Within r2SCAN, orthorhombic AuPtCa6 (Amm2) is found to have a plasma frequency of 3.12 eV, a rms Fermi velocity of 4.10 ×10⁵ m/s, a resistivity times mean free path of 22.4 ×10⁻¹⁶ Ω m², a lowest plasma frequency of 2.87 eV, a highest plasma frequency of 3.55 eV and a resistivity times mean free path along best axis of 17.9 ×10⁻¹⁶ Ω m².
Within r2SCAN, Mn2RhS4 (Imma) is found to have a plasma frequency of 1.08 eV, a rms Fermi velocity of 2.17 ×10⁵ m/s, a resistivity times mean free path of 93.7 ×10⁻¹⁶ Ω m², a lowest plasma frequency of 0.94 eV, a highest plasma frequency of 1.29 eV and a resistivity times mean free path along best axis of 66.6 ×10⁻¹⁶ Ω m².
Within r2SCAN, monoclinic ordered Ba2.5Sr0.5Pt2 (C2/m) is found to have a plasma frequency of 2.03 eV, a rms Fermi velocity of 3.84 ×10⁵ m/s, a resistivity times mean free path of 48.9 ×10⁻¹⁶ Ω m², a lowest plasma frequency of 1.88 eV, a highest plasma frequency of 2.17 eV and a resistivity times mean free path along best axis of 44.2 ×10⁻¹⁶ Ω m².
tetragonal GaCoY2C (P4/mmm) was studied in r2SCAN, where its plasma frequency equals 2.81 eV, its rms Fermi velocity equals 3.24 ×10⁵ m/s, its resistivity times mean free path equals 22.3 ×10⁻¹⁶ Ω m², its lowest plasma frequency equals 2.52 eV, its highest plasma frequency equals 2.95 eV and its resistivity times mean free path along best axis equals 20.1 ×10⁻¹⁶ Ω m².
MnIrZn4 (Cmcm) was studied in r2SCAN, where its plasma frequency equals 3.21 eV, its rms Fermi velocity equals 4.77 ×10⁵ m/s, its resistivity times mean free path equals 24.6 ×10⁻¹⁶ Ω m², its lowest plasma frequency equals 1.92 eV, its highest plasma frequency equals 4.46 eV and its resistivity times mean free path along best axis equals 13.1 ×10⁻¹⁶ Ω m².
Within r2SCAN, tetragonal Ru2PrP2 (I4/mmm) is found to have a plasma frequency of 4.81 eV, a rms Fermi velocity of 6.32 ×10⁵ m/s, a resistivity times mean free path of 13.6 ×10⁻¹⁶ Ω m², a lowest plasma frequency of 4.11 eV, a highest plasma frequency of 5.97 eV and a resistivity times mean free path along best axis of 8.92 ×10⁻¹⁶ Ω m².
Within r2SCAN, hexagonal Ag3Ca (P63/mmc) is found to have a plasma frequency of 6.07 eV, a rms Fermi velocity of 8.96 ×10⁵ m/s, a resistivity times mean free path of 12.3 ×10⁻¹⁶ Ω m², a lowest plasma frequency of 5.88 eV, a highest plasma frequency of 6.43 eV and a resistivity times mean free path along best axis of 10.9 ×10⁻¹⁶ Ω m².
Within r2SCAN, Mg3Zr5 (Cmmm) is found to have a plasma frequency of 2.47 eV, a rms Fermi velocity of 2.24 ×10⁵ m/s, a resistivity times mean free path of 19.4 ×10⁻¹⁶ Ω m², a lowest plasma frequency of 2.25 eV, a highest plasma frequency of 2.86 eV and a resistivity times mean free path along best axis of 14.5 ×10⁻¹⁶ Ω m².
Within r²SCAN+rVV10, Sr3PdBi3 (C2/m) is found to have a plasma frequency of 2.14 eV, a rms Fermi velocity of 3.63 ×10⁵ m/s, a resistivity times mean free path of 42.1 ×10⁻¹⁶ Ω m², a lowest plasma frequency of 1.50 eV, a highest plasma frequency of 2.52 eV and a resistivity times mean free path along best axis of 30.5 ×10⁻¹⁶ Ω m².
monoclinic In2Au4Sr3 (C2/m) was studied in r2SCAN, where its plasma frequency equals 3.71 eV, its rms Fermi velocity equals 5.02 ×10⁵ m/s, its resistivity times mean free path equals 20.4 ×10⁻¹⁶ Ω m², its lowest plasma frequency equals 2.64 eV, its highest plasma frequency equals 4.74 eV and its resistivity times mean free path along best axis equals 12.3 ×10⁻¹⁶ Ω m².
Within r²SCAN+rVV10, orthorhombic La4CBiSb (Cmcm) is found to have a plasma frequency of 2.22 eV, a rms Fermi velocity of 3.26 ×10⁵ m/s, a resistivity times mean free path of 34.6 ×10⁻¹⁶ Ω m², a lowest plasma frequency of 1.52 eV, a highest plasma frequency of 2.51 eV and a resistivity times mean free path along best axis of 27.6 ×10⁻¹⁶ Ω m².
Within r²SCAN+rVV10, trigonal Ti8SrS16 (P-3m1) is found to have a plasma frequency of 2.06 eV, a rms Fermi velocity of 2.75 ×10⁵ m/s, a resistivity times mean free path of 33.3 ×10⁻¹⁶ Ω m², a lowest plasma frequency of 0.07 eV, a highest plasma frequency of 2.52 eV and a resistivity times mean free path along best axis of 22.2 ×10⁻¹⁶ Ω m².
rhombohedral Al3AgTi2 (R-3m) was studied in r2SCAN, where its plasma frequency equals 3.24 eV, its rms Fermi velocity equals 4.09 ×10⁵ m/s, its resistivity times mean free path equals 19.9 ×10⁻¹⁶ Ω m², its lowest plasma frequency equals 3.08 eV, its highest plasma frequency equals 3.53 eV and its resistivity times mean free path along best axis equals 16.6 ×10⁻¹⁶ Ω m².
VFe14Ga (Cmmm) was studied in r2SCAN, where its plasma frequency equals 3.86 eV, its rms Fermi velocity equals 3.93 ×10⁵ m/s, its resistivity times mean free path equals 15.3 ×10⁻¹⁶ Ω m², its lowest plasma frequency equals 3.66 eV, its highest plasma frequency equals 4.09 eV and its resistivity times mean free path along best axis equals 13.0 ×10⁻¹⁶ Ω m².
monoclinic Pd3RhGe4 (Pm) was studied in r2SCAN, where its plasma frequency equals 4.22 eV, its rms Fermi velocity equals 6.62 ×10⁵ m/s, its resistivity times mean free path equals 19.1 ×10⁻¹⁶ Ω m², its lowest plasma frequency equals 3.09 eV, its highest plasma frequency equals 4.84 eV and its resistivity times mean free path along best axis equals 15.6 ×10⁻¹⁶ Ω m².
CaLaIn2 (P4/mmm) was studied in r2SCAN, where its plasma frequency equals 4.21 eV, its rms Fermi velocity equals 6.12 ×10⁵ m/s, its resistivity times mean free path equals 17.9 ×10⁻¹⁶ Ω m², its lowest plasma frequency equals 4.14 eV, its highest plasma frequency equals 4.36 eV and its resistivity times mean free path along best axis equals 15.4 ×10⁻¹⁶ Ω m².
tetragonal GaZn2Mg2Ca5 (P4/mbm) was studied in r2SCAN, where its plasma frequency equals 3.55 eV, its rms Fermi velocity equals 4.44 ×10⁵ m/s, its resistivity times mean free path equals 20.2 ×10⁻¹⁶ Ω m², its lowest plasma frequency equals 3.12 eV, its highest plasma frequency equals 4.29 eV and its resistivity times mean free path along best axis equals 14.8 ×10⁻¹⁶ Ω m².
hexagonal NiLa6As2 (P-62m) was studied in r²SCAN+rVV10, where its plasma frequency equals 1.55 eV, its rms Fermi velocity equals 1.63 ×10⁵ m/s, its resistivity times mean free path equals 36.1 ×10⁻¹⁶ Ω m², its lowest plasma frequency equals 1.49 eV, its highest plasma frequency equals 1.66 eV and its resistivity times mean free path along best axis equals 30.7 ×10⁻¹⁶ Ω m².
Within r2SCAN, orthorhombic AlTa (Cmmm) is found to have a plasma frequency of 5.25 eV, a rms Fermi velocity of 7.16 ×10⁵ m/s, a resistivity times mean free path of 13.7 ×10⁻¹⁶ Ω m², a lowest plasma frequency of 4.42 eV, a highest plasma frequency of 6.16 eV and a resistivity times mean free path along best axis of 10.5 ×10⁻¹⁶ Ω m².
cubic Mn21Nb2C6 (Fm-3m) was studied in r2SCAN, where its plasma frequency equals 1.27 eV, its rms Fermi velocity equals 1.07 ×10⁵ m/s, its resistivity times mean free path equals 36.0 ×10⁻¹⁶ Ω m² and its spin polarisation of current equals 7 %.
Within r2SCAN, tetragonal AuRuZr2 (P4/mmm) is found to have a plasma frequency of 4.88 eV, a rms Fermi velocity of 4.74 ×10⁵ m/s, a resistivity times mean free path of 10.3 ×10⁻¹⁶ Ω m², a lowest plasma frequency of 4.16 eV, a highest plasma frequency of 5.20 eV and a resistivity times mean free path along best axis of 9.18 ×10⁻¹⁶ Ω m².
Within r2SCAN, tetragonal Ir2ThSi2 (P4/nmm) is found to have a plasma frequency of 3.56 eV, a rms Fermi velocity of 3.96 ×10⁵ m/s, a resistivity times mean free path of 16.9 ×10⁻¹⁶ Ω m², a lowest plasma frequency of 1.78 eV, a highest plasma frequency of 4.18 eV and a resistivity times mean free path along best axis of 12.8 ×10⁻¹⁶ Ω m².
orthorhombic Al2Mg2Tm3 (Cmmm) was studied in r2SCAN, where its plasma frequency equals 3.40 eV, its rms Fermi velocity equals 3.89 ×10⁵ m/s, its resistivity times mean free path equals 18.8 ×10⁻¹⁶ Ω m², its lowest plasma frequency equals 2.61 eV, its highest plasma frequency equals 4.10 eV and its resistivity times mean free path along best axis equals 14.0 ×10⁻¹⁶ Ω m².
Within r2SCAN, Ba2Pd4SnGe3 (P-4m2) is found to have a plasma frequency of 4.23 eV, a rms Fermi velocity of 5.30 ×10⁵ m/s, a resistivity times mean free path of 15.4 ×10⁻¹⁶ Ω m², a lowest plasma frequency of 2.56 eV, a highest plasma frequency of 4.86 eV and a resistivity times mean free path along best axis of 11.7 ×10⁻¹⁶ Ω m².